SCAN run on PbAl2ZrO6 (space group R32, #155) finished: cell volume (hexagonal axes, Z = 3) = 310.4 Å³
SCAN+rVV10 run on Ga2Se5 (space group I4/m) finished: cell volume = 343.4 Å³, number of formula units Z = 2
BLYP run on Li2Pt3B (space group P4332, #212) finished: cell volume (24 atoms) = 334.6 Å³
PET-MAD-S 1.6 (machine-learned potential) run on Ga2NAs (space group Cm, #8) finished: cell volume (Z = 2) = 133.8 Å³
PET-MAD-S 1.6 (machine-learned potential) run on TlAlAs2 (space group P4/mmm, #123) finished: cell volume (Z = 1) = 89.89 Å³, volume per atom = 22.47 Å³
r²SCAN run on Ti2WAl2C4 (space group P-6m2) finished: cell volume (9 atoms) = 99.36 Å³
PET-OMat-S (machine-learned potential) run on TiTaNb2W4 (space group C2/m, #12) finished: cell volume (Z = 2) = 269.8 Å³
r²SCAN run on SrTiNb2N5 (space group P21/m, #11) finished: cell volume (72 atoms) = 951.8 Å³, volume per atom = 13.22 Å³
r2SCAN+D3(BJ) run on 1T-SnSe2 (space group P-3m1) finished: cell volume = 78.61 Å³, number of atoms in the cell = 3, volume per atom = 26.20 Å³
revPBE run on Ag2Au (space group R-3m, #166) finished: cell volume (hexagonal axes, 9 atoms) = 166.4 Å³
PET-OMat-S (machine-learned potential) run on MgAuPd2 (space group P4/mmm, #123) finished: cell volume (Z = 1) = 65.00 Å³
PET-OMat-S (machine-learned potential) run on TaTi3Si2Ge2 (space group Pmmm) finished: cell volume = 126.2 Å³, number of atoms in the cell = 8
r²SCAN run on α-Ag3VO4 finished: cell volume (32 atoms) = 462.4 Å³, volume per atom = 14.45 Å³
r²SCAN run on Nb6V3O11 (space group P-3m1) finished: cell volume = 227.4 Å³, number of formula units Z = 1
vdW-DF3-opt2 run on LN-type ZnTiO3 finished: cell volume (hexagonal axes, Z = 6) = 309.9 Å³, volume per atom = 10.33 Å³
PET-OMat-S (machine-learned potential) run on PrMn2Ge2 (space group I4/mmm) finished: cell volume (10 atoms) = 178.6 Å³, volume per atom = 17.86 Å³